Simulation summary

Formula	Space group	System	Theory	Remark	net magnetization [Bohr magnetons per atom]
BaCaMn4Bi4	Pm	-	hybrid DFT (HSE06)	not the ground state; doubtful: it relaxed to a cell whose proportions differ from the given one's by over 8%	1.98
BaMnS₃	#15	-	DFT (r2SCAN)	-	0.00
VPd3	-	(111) film, about 11 Å thick, with Zn for the outermost Pd	optB88-vdW	-	0.55
K₂PuF₇	#15	-	DFT (r2SCAN)	-	0.30
GdPdSb	-	(101̄0) thin film, approximately 8 Å thick, with Ni on the outermost Pd sites	HSE03	-	2.33
ScCr₂B₆	#71	-	DFT (r2SCAN)	-	0.00
FeAlF5	Immm	-	r2SCAN+U	-	0.00
Mn₃Pt₅	#65	-	DFT (r2SCAN)	-	0.54
CaMn₂As₂	#164	-	DFT (r2SCAN)	-	0.00
LiSr₂Co₂N₃	#15	-	DFT (r2SCAN)	-	0.00
K₃PbIrO₆	#167	-	DFT (r2SCAN)	-	0.00
RbMoSbO₆	#76	-	DFT (r2SCAN)	-	0.00
TiW₃	#225	-	DFT (r2SCAN)	-	0.00
LuAu₇Sc₆O₁₄	#176	-	DFT (r2SCAN)	-	0.00
Ca₈N	#225	-	DFT (r2SCAN)	-	0.10
LaSc2Zn	Immm	-	DFT (r2SCAN)	-	0.00
Tl2BaNbBr8	P2/m	-	r2SCAN+rVV10	-	0.00
VSiO₃	-	(001) thin film, around 10 Å in thickness, indices relative to the ordered structure's axes, outermost O exchanged for S	HISS	-	0.60
RuBr3Cl	Cmcm	-	r2SCAN+rVV10	-	0.00
CeTe	Fm-3m	-	r2SCAN+rVV10	-	0.65
Fe₅Rh₄Pd	#123	-	DFT (r2SCAN)	-	2.11
Sr₂ScNi₉	#166	-	DFT (r2SCAN)	-	0.22
Pd2Au	Immm	-	DFT (r2SCAN)	-	0.15
CuAlGeTe4	I-4	-	r2SCANh	-	0.00
Ta2NbSe2S4	Cm	-	optB88-vdW	-	0.00
ScTiCo	P-62m	-	DFT (r2SCAN)	-	0.00
TaNb₂Co₈Al	#160	[0001] axis strained uniaxially by +1%	DFT (PBEsol)	doubtful	0.00
BiInS	C2/m	-	r2SCAN+rVV10	-	0.00
CuN₃	#141	-	HSE06+D3	-	0.00
TlPdPuS₃	#63	-	DFT (r2SCAN)	-	0.00
Ta₂V₂AuC₃	#194	-	DFT (r2SCAN)	-	0.00
Ag₃SnCl₈	#21	-	r2SCAN+rVV10	-	0.02